Computed values

r²SCAN+rVV10 gives Pm-3m VIr3(111) on P6/mmm SrPd5(0001) an ideal work of separation of 4.24 J/m², a minimum distance across the interface d_min of 2.69 Å and a ΔΦ (film relative to the substrate) of 0.38 eV.

r²SCAN+rVV10 predicts that Bi12GeO20(110) [I23] covered by BN(110) [F-43m] has an ideal work of separation of 1.05 J/m², a minimum distance across the interface d_min of 1.48 Å and an interface dipole barrier of 1.72 eV.

r²SCAN+rVV10 gives TiO2(100) [P4_2/mnm] covered by CsPbBr3(100) [Pm-3m] an ideal work of separation of 0.349 J/m², a minimum distance across the interface d_min of 2.81 Å and an interface dipole barrier of -1.48 eV.

r²SCAN+rVV10 predicts that Ni(001) on LaPO4(010) (monazite structure) (remark: this method failed a lab check: a work of adhesion's change between two substrates) has an ideal work of separation of 0.79 J/m², a metal–substrate work of adhesion Wa (not exceeding 2σ_metal) of 0.79 J/m² and a Young's contact angle of 137 deg.

r²SCAN+rVV10 predicts that MgGeAs2(110) [I-42d] covered by SrCuAs(10-12) [P6_3/mmc] has an ideal work of separation of 1.28 J/m², a minimum distance across the interface d_min of 2.38 Å and an interface dipole barrier of -1.37 eV.

r²SCAN+rVV10 gives HfSi(210) [Pnma] covered by Nb5Si3(100) [I4/mcm] an ideal work of separation of 3.63 J/m², a minimum distance across the interface d_min of 2.42 Å and a ΔΦ (film relative to the substrate) of -0.124 eV.

r²SCAN+rVV10 gives CaS(100) [Fm-3m] covered by Ir(100) [Fm-3m] (remark: this method failed a lab check: work of separation) an ideal work of separation of 1.58 J/m².

r²SCAN+rVV10 predicts that AlGaAs2(112) [P-4m2] [zincblende (110)] covered by ZnSnAs2(110) [I-42d], lattice match 3 has a work of separation W_sep of 1.69 J/m², a closest atomic contact across the interface of 2.42 Å and an interface dipole potential step of -0.04 eV.

r²SCAN+rVV10 predicts that Pm-3m PaIr3(100) on C2/m Al2O3(100) (remark: this method failed a lab check: work of separation) has an ideal work of separation of 1.03 J/m².

r²SCAN+rVV10 predicts that BaBiO3(001) [C2/m] covered by AlGaN2(010) [Pmc2_1] [wurtzite (10-10)] has an ideal work of separation of 1.16 J/m², a minimum distance across the interface d_min of 1.94 Å and an interface dipole barrier of 2.27 eV.

r²SCAN+rVV10 gives Pd(111) bonded to baddeleyite-type HfO2(−111) (remark: this method failed a lab check: a work of adhesion's change between two substrates) an ideal work of separation of 1.30 J/m², a metal–substrate work of adhesion Wa (not exceeding 2σ_metal) of 1.30 J/m² and a Young's contact angle of 108 deg.

r²SCAN+rVV10 predicts that Cr(110) on Li2O(111) (antifluorite structure) (remark: this method failed a lab check: a work of adhesion's change between two substrates) has an ideal work of separation of 0.59 J/m², a metal–substrate work of adhesion Wa (not exceeding 2σ_metal) of 0.59 J/m² and a Young's contact angle of 144 deg.